DFT results

Within rVV10, NdHI2 in P63/mmc, No. 194 is found to have a conventional cell volume (8 atoms) of 228.8 Å³.
Within mBEEF, Nb4Zn3 in P6/mmm, No. 191 is found to have a conventional cell volume (Z = 1) of 110.6 Å³ and a volume per atom of 15.80 Å³.
Within DFT-r2SCAN, Li3La in Pm-3m, No. 221 (remark: doubtful) is found to have a conventional cell volume (Z = 1) of 110.6 Å³ and a volume per atom of 27.66 Å³.
Within EAM (force field), CoCuTi2 in Imm2, No. 44 is found to have a conventional cell volume (Z = 2) of 115.7 Å³.
YCd4O(BO3)3 in Cm was studied in DFT-r2SCAN, where its conventional cell volume (Z = 2) equals 428.4 Å³.
Within DFT-r2SCAN, V4Rh7Ga4 in P-43m, No. 215 is found to have a conventional cell volume (Z = 1) of 213.6 Å³ and a volume per atom of 14.24 Å³.
Within revTPSS, InAl3O6 in R3, No. 146 is found to have a conventional cell volume (hexagonal axes, 30 atoms) of 287.0 Å³.
Within PET-OMat-S (machine-learned potential), TiZrNbN2 in R3m, No. 160 is found to have a conventional cell volume (hexagonal axes) of 192.8 Å³, a number of formula units Z of 3 and a volume per atom of 12.85 Å³.
Within DFT-r2SCAN, TaNbV4 in F-43m, No. 216 is found to have a conventional cell volume of 360.7 Å³ and a number of formula units Z of 4.
Tc3NiP4 in Pm, No. 6 was studied in DFT-r2SCAN, where its conventional cell volume (8 atoms) equals 105.8 Å³ and its volume per atom equals 13.23 Å³.
Bi2FeGaO6 in Pc, No. 7 was studied in r2SCAN+U, where its conventional cell volume equals 494.0 Å³ and its number of atoms in the cell equals 40.
C10H10O4Se2 in P-1, No. 2 was studied in r2SCAN+D3(BJ), where its conventional cell volume (Z = 1) equals 265.0 Å³.